Computed values

Crystal  Symmetry  Functional  Result
monoclinic Ca2ZnAsN  P2_1/m, no. 11  r²SCAN+rVV10  volume of the conventional unit cell (Z = 2) 193.2 Å³
anatase titanium dioxide  I4_1/amd, no. 141  GFN1-xTB (tight binding)  volume of the unit cell (12 atoms) 122.1 Å³
orthorhombic Re2Pt  Cmcm, no. 63  r2SCAN meta-GGA  volume of the unit cell 176.2 Å³; number of atoms in the cell 12
monoclinic Li3BaMg  Cm, no. 8  r2SCAN meta-GGA  volume of the conventional unit cell (30 atoms) 901.5 Å³; volume per atom 30.05 Å³
monoclinic strontium phosphate (Sr3(PO4)2)  C2/c, no. 15  r2SCAN meta-GGA  unit cell volume (Z = 4) 761.3 Å³
hambergite (Be2(BO3)(OH))  -  DFT (PBEsol)  cell volume (64 atoms) 524.2 Å³
Sc2NbCo5B2  P4/mbm  r2SCAN meta-GGA  unit cell volume 234.6 Å³; number of formula units Z 2; volume per atom 11.73 Å³
cubic TiTaCu2  Fm-3m, no. 225  DFT (PBEsol)  unit cell volume (16 atoms) 227.8 Å³
tetragonal Ca4CuO5  I4/m, no. 87  DFT (PBEsol)  volume of the unit cell 253.3 Å³; number of formula units Z 2; volume per atom 12.67 Å³
bromargyrite (silver bromide)  -  r2SCAN meta-GGA  unit cell volume 193.6 Å³; number of atoms in the cell 8
KNaTeBr6  P312  DFT (PBEsol)  volume of the conventional unit cell 324.4 Å³; number of atoms in the cell 9
rhombohedral InAlCuO4  R3m, no. 160  DFT (PBE)  cell volume (hexagonal axes) 241.7 Å³; number of atoms in the cell 21
rhombohedral Ta7Ni6  R-3m, no. 166  vdW-DF3-opt1  cell volume V (hexagonal axes) 549.6 Å³; number of formula units Z 3
cubic titanium orthosilicate (TiSiO4)  F-43m, no. 216  LDA+U  volume of the unit cell 493.8 Å³; number of formula units Z 4
cubic Cs2PtH6  Fm-3m, no. 225  r2SCAN meta-GGA  unit cell volume 724.9 Å³; number of atoms in the cell 36
monoclinic LiSbS2  C2/c, no. 15  SevenNet-0 (machine-learned potential)  cell volume (Z = 4) 345.7 Å³